Calculated properties

Within r2SCAN+rVV10, Cs2CeU2Se6 (C2/m) is found to have a magnetic moment on the cerium atom of 1.03 μ_B and a magnetic moment on the uranium atom of 2.35 μ_B.
Mo1 O8 V2 (P1) (P1 ordering) was studied in HSE (remark: doubtful: it includes the strain energy of another functional's geometry), where its relative energy E<sub>rel</sub> (reference: Cmm2 ordering) equals -6.774 meV per atom.
Within r2SCAN+rVV10, Cl3 Eu1 In1 (Cmcm) is found to have a depth of the other spin channel's band edge below the valence band maximum of 2.85 eV and an E<sub>CBM</sub>(opposite spin) − E<sub>CBM</sub> of 0.17 eV.
Within r²SCAN, Au2 Sr3 Zn9 (Immm) is found to have a mean Bader charge on strontium atoms of 1.34 e, a mean Bader charge on gold atoms of -1.03 e and a mean Bader charge on zinc atoms of -0.22 e.